compound; space group; theory; result
ZnIn2Se2S2; P1; r2SCAN and r2SCAN+rVV10; "electronic part of the relative permittivity (ε_el) 6.23; ionic dielectric constant 3.37; refr. index 2.50; Δn 0.036; reflectance in the transparent region below the gap 0.183; α_el 26.8 Å³ per formula unit"
RbKMgCl4; I4mm; r2SCAN+rVV10; volume 27 Å3/atom